Simulation summary

We ran r²SCAN on Pd8Cu2In intermetallic (C2/m) and found that its states at the Fermi level is 0.68 per eV per atom. When Na2CS3 (C2/c) is calculated with r²SCAN, the elastic constant (C46) is 3.3 GPa. When ScCo2Si2 (I4/mmm) is calculated with r²SCAN, the calculated band gap is 0.00 eV. When amorphous zirconium tellurium oxide (Zr/(Zr+Te) = 0.42) is calculated with r2SCAN+rVV10 (remark: a learned potential made the glass), the harmonic heat capacity (500 K) is 0.466 J/(g K) and the harmonic heat capacity (600 K) is 0.480 J/(g K). We ran r2SCAN+rVV10 on InSnSb (indium tin antimonide) (R3m) and found that its shear modulus is 20.5 GPa, its Young's modulus is 52.4 GPa, its Poisson ratio is 0.28, its density is 6.76 g/cm³, its hydrostatic bulk modulus is 39.5 GPa and its universal anisotropy index is 0.32. When n-type conduction in BS2 (P2_1/c) is calculated with r2SCAN + spin-orbit coupling, the Seebeck coefficient at 300 K (doping 1e+18 per cm³) is -638 μV/K, the Seebeck coefficient at 300 K (doping 1e+19 per cm³) is -442 μV/K, the Seebeck coefficient at 300 K (doping 1e+20 per cm³) is -262 μV/K and the Seebeck coefficient at 300 K (doping 1e+21 per cm³) is -130 μV/K. When C-type Tm2Si2O7 is calculated with r²SCAN, the vibrational free energy (50 K) is 84 meV/atom, the vibrational free energy (100 K) is 82 meV/atom, the vibrational free energy (200 K) is 74 meV/atom, the vibrational free energy (298 K) is 59 meV/atom, the vibrational free energy (600 K) is -19 meV/atom and the vibrational free energy (1000 K) is -174 meV/atom. When Ti on Nb's site in NbOF3 (Cmcm) is calculated with r2SCAN+rVV10 with HSE06 band edges (remark: further charges may be stable), the unpaired electrons (charge 0) is 1 and the unpaired electrons (charge -1) is 0.00. When C7H15NO10Zn (P-1) is calculated with r2SCAN+rVV10, the quadrupole coupling size (Zn) is 6.28 MHz and the highest NQR line (Zn) is 1.74 MHz. We ran r2SCAN+SOC on MgHf2In3 intermetallic (Cmmm) and found that its density of states within about 0.2 eV of the Fermi level is 0.349 states/eV per atom. We ran r²SCAN on MnCu6Sn intermetallic (Amm2) and found that its states at Fermi level with spin-orbit coupling is 0.29 per eV per atom. We ran r2SCAN shifted to the HSE06 gap on AgIrF7 (silver iridium fluoride) (Pnma) and found that its refractive index at long wavelengths is 2.25, its electronic permittivity is 5.05, its birefringence at long wavelengths is 0.661, its birefringence at 589 nm is 4.914 and its onset of direct absorption at 1 per μm is 1.57 eV.